Cs4AuI7 [C2/m]
functional: r2SCAN+rVV10
ΔE_hull: 80 meV atom⁻¹
E_coh per atom: 2.60 eV atom⁻¹
electronic DOS g(EF): 0.15 per eV per atom
bare electronic specific heat coefficient γ: 4.1 mJ/(mol K²)
density ρ: 4.36 g/cm^3
DFT+SOC formation energy: -1.158 eV atom⁻¹

AgLa2Pt4Si3 [P-4m2]
functional: DFT (r2SCAN)
ΔE_hull: 73 meV atom⁻¹
E_coh per atom: 5.76 eV atom⁻¹
electronic DOS g(EF): 0.39 per eV per atom
bare electronic specific heat coefficient γ: 9.2 mJ/(mol K²)
density ρ: 10.93 g/cm^3
DFT+SOC formation energy: -0.997 eV atom⁻¹

Y6SbP3S2 [C2/m]
functional: DFT (r2SCAN)
ΔE_hull: 42 meV atom⁻¹
E_coh per atom: 5.56 eV atom⁻¹
electronic DOS g(EF): 0.28 per eV per atom
bare electronic specific heat coefficient γ: 7.9 mJ/(mol K²)
density ρ: 4.78 g/cm^3
DFT+SOC formation energy: -1.946 eV atom⁻¹

CuRu2Zn [P4mm]
functional: DFT (r2SCAN)
ΔE_hull: 71 meV atom⁻¹
E_coh per atom: 4.49 eV atom⁻¹
electronic DOS g(EF): 0.47 per eV per atom
bare electronic specific heat coefficient γ: 4.40 mJ/(mol K²)
density ρ: 10.54 g/cm^3

B4MoTa2Ti3 [Amm2]
functional: DFT (r2SCAN)
ΔE_hull: 53 meV atom⁻¹
E_coh per atom: 6.74 eV atom⁻¹
electronic DOS g(EF): 0.53 per eV per atom
bare electronic specific heat coefficient γ: 12.4 mJ/(mol K²)
density ρ: 9.08 g/cm^3
DFT+SOC formation energy: -0.708 eV atom⁻¹

FeNi8Pt2 [C2/m]
functional: DFT (r2SCAN)
ΔE_hull: 30 meV atom⁻¹
E_coh per atom: 4.93 eV atom⁻¹
electronic DOS g(EF): 0.80 per eV per atom
bare electronic specific heat coefficient γ: 20.8 mJ/(mol K²)
density ρ: 11.88 g/cm^3
DFT+SOC formation energy: -0.089 eV atom⁻¹

InNi2Sc [Pmma]
functional: DFT (r2SCAN)
ΔE_hull: 19 meV atom⁻¹
E_coh per atom: 4.38 eV atom⁻¹
electronic DOS g(EF): 0.76 per eV per atom
bare electronic specific heat coefficient γ: 7.16 mJ/(mol K²)
density ρ: 7.13 g/cm^3

Ba5La [P2/m]
functional: DFT (r2SCAN)
ΔE_hull: 89 meV atom⁻¹
E_coh per atom: 2.26 eV atom⁻¹
electronic DOS g(EF): 1.02 per eV per atom
bare electronic specific heat coefficient γ: 14.40 mJ/(mol K²)
density ρ: 3.81 g/cm^3

Ag2AlSe4Te [P1]
functional: r2SCAN+rVV10
ΔE_hull: 118 meV atom⁻¹
E_coh per atom: 3.20 eV atom⁻¹
electronic DOS g(EF): 0.37 per eV per atom
bare electronic specific heat coefficient γ: 6.88 mJ/(mol K²)
density ρ: 5.55 g/cm^3
DFT+SOC formation energy: -0.269 eV atom⁻¹

TaFe4Ni [F-43m]
functional: DFT (r2SCAN)
ΔE_hull: 130 meV atom⁻¹
E_coh per atom: 5.19 eV atom⁻¹
electronic DOS g(EF): 0.46 per eV per atom
bare electronic specific heat coefficient γ: 6.42 mJ/(mol K²)
density ρ: 10.25 g/cm^3
DFT+SOC formation energy: 0.023 eV atom⁻¹

Co2PaZr [Amm2]
functional: DFT (r2SCAN)
ΔE_hull: 1 meV atom⁻¹
E_coh per atom: 5.64 eV atom⁻¹
electronic DOS g(EF): 0.73 per eV per atom
bare electronic specific heat coefficient γ: 6.92 mJ/(mol K²)
density ρ: 10.67 g/cm^3
DFT+SOC formation energy: -0.296 eV atom⁻¹

Mg3PdZn2 [Cmmm]
functional: DFT (r2SCAN)
ΔE_hull: 54 meV atom⁻¹
E_coh per atom: 2.35 eV atom⁻¹
electronic DOS g(EF): 0.28 per eV per atom
bare electronic specific heat coefficient γ: 3.96 mJ/(mol K²)
density ρ: 5.15 g/cm^3